ZnCdAt4 (P2/m, monoclinic)
functional: r2SCAN+D3(BJ)
unit cell volume (6 atoms): 222.0 Å³
volume per atom: 37.00 Å³

AgCuZnI4 (I-4)
functional: r²SCAN
unit cell volume: 473.6 Å³
number of atoms in the cell: 14

triclinic Mg2V2O7
functional: PET-OMAD-S (machine-learned potential)
unit-cell volume: 265.3 Å³
number of atoms in the cell: 22

cubic CsPbBr3 (Pm-3m)
functional: r²SCAN
volume of the conventional unit cell: 210.1 Å³
number of formula units Z: 1